DFT results

r2SCAN+rVV10 predicts that BaPb3O4 [P-62c] has a volume of the conventional unit cell of 325.9 Å³ and a number of formula units Z of 2.
r²SCAN predicts that Mg₂PtCu [P4/mmm, #123] has a unit cell volume of 61.36 Å³ and a number of formula units Z of 1.
PET-MAD-S 1.6 (machine-learned potential) gives Zn₄SSe₂Te [P4̄m2, #115] a conventional cell volume of 186.1 Å³, a number of atoms in the cell of 8 and a volume per atom of 23.26 Å³.
MACE-MPA-0 (machine-learned potential) predicts that CuRhF₆ [P3̄1c, #163] has a volume of the unit cell (16 atoms) of 202.9 Å³.
r2SCAN+rVV10 gives MgZr₂SnO₆ [Pmc2₁, #26] a conventional cell volume of 253.0 Å³ and a number of atoms in the cell of 20.
PBEsol+D3(BJ) gives CuAu-ordered silver indium sulfide a conventional cell volume (4 atoms) of 92.31 Å³.
SevenNet-0 (machine-learned potential) predicts that MnGe [P213] has a unit cell volume (8 atoms) of 108.3 Å³.
r²SCAN predicts that Sc₃InAl₂N₆ [Amm2, #38] has a cell volume of 257.3 Å³, a number of atoms in the cell of 24 and a volume per atom of 10.72 Å³.
r2SCAN+rVV10 gives K₂Hg₃Ge₂Te₈ [C2, #5] a unit cell volume (Z = 2) of 1066 Å³ and a volume per atom of 35.52 Å³.
r²SCAN gives MgZr5In4 [P4/mmm] a unit cell volume (10 atoms) of 220.8 Å³ and a volume per atom of 22.08 Å³.
PBE+D3(BJ) gives AlIn₂GaTeSe₃ [Cm, #8] a cell volume V of 451.2 Å³ and a number of atoms in the cell of 16.
PET-OMat-S (machine-learned potential) predicts that CuAl3 [P4/mmm] has a cell volume V of 59.48 Å³ and a number of formula units Z of 1.